| Formula | Symmetry | Theory | Bader partial charge averaged over Ba sites [e] | Bader partial charge averaged over Ca sites [e] | Bader partial charge averaged over Si sites [e] |
|---|---|---|---|---|---|
| BaCaSi | P-62m | DFT-r2SCAN | 1.12 | 1.29 | -2.41 |